Calculated properties

DFT (PBEsol) predicts that Au6ZnGa (Cmmm) has a reflectance at 589 nm of 75.00 %, a refractive index at 589 nm of 1.071, an extinction coefficient at 589 nm of 3.583, a refractive index at 193 nm of 1.587 and an extinction coefficient at 193 nm of 1.705. DFT (PBEsol) gives corundum-type O3V2 (+1% biaxial strain in the (11-20) plane, other dimensions held) (remark: doubtful) a reflectance at 589 nm of 51.75 %, a refractive index at 589 nm of 2.130, an extinction coefficient at 589 nm of 2.804, a refractive index at 193 nm of 2.418 and an extinction coefficient at 193 nm of 1.183. DFT (PBEsol) gives monoclinic ordered Sn0.75Ge0.25Te (P2/c, monoclinic) (-3% uniaxial strain along [001]) a reflectance at 589 nm of 77.48 %, a refractive index at 589 nm of 2.625, an extinction coefficient at 589 nm of 5.787, a refractive index at 193 nm of 1.452 and an extinction coefficient at 193 nm of 2.183. OFR2 predicts that rhombohedral C4Ti2VW (R-3m, rhombohedral) has a reflectance at 589 nm of 44.18 %, a refractive index at 589 nm of 3.484, an extinction coefficient at 589 nm of 2.205, a refractive index at 193 nm of 2.007 and an extinction coefficient at 193 nm of 2.466. hybrid DFT (HSE06) predicts that monoclinic Cd2Hg4S3Se3 (Cm, monoclinic) has a reflectance at 589 nm of 23.77 %, a refractive index at 589 nm of 2.824, an extinction coefficient at 589 nm of 0.444, a refractive index at 193 nm of 2.429 and an extinction coefficient at 193 nm of 1.753. DFT (r2SCAN) predicts that tetragonal Ba2O4Tc (I4/mmm, tetragonal) (on the lattice of Sr2TcO4) has a reflectance at 589 nm of 2.478 %, a refractive index at 589 nm of 1.363, an extinction coefficient at 589 nm of 0.081, a refractive index at 193 nm of 2.306 and an extinction coefficient at 193 nm of 0.740. TPSS gives Nb2RuPd3Si4 (P-4m2) (at 15 GPa) a reflectance at 589 nm of 55.53 %, a refractive index at 589 nm of 3.892, an extinction coefficient at 589 nm of 3.328, a refractive index at 193 nm of 1.920 and an extinction coefficient at 193 nm of 2.145. DFT (PBEsol) gives monoclinic Ni7Ta2 (C2/m, monoclinic) a reflectance at 589 nm of 59.74 %, a refractive index at 589 nm of 3.393, an extinction coefficient at 589 nm of 3.796, a refractive index at 193 nm of 1.003 and an extinction coefficient at 193 nm of 2.245. DFT (PBEsol) gives Rb2CuAuCl6 (I4/mmm) (remark: doubtful: two programs disagree under PBEsol) a reflectance at 589 nm of 15.40 % and an extinction coefficient at 589 nm of 0.905. MS2 gives trigonal BaSi2 a reflectance at 589 nm of 40.23 %, a refractive index at 589 nm of 3.225, an extinction coefficient at 589 nm of 1.932, a refractive index at 193 nm of 1.108 and an extinction coefficient at 193 nm of 2.259.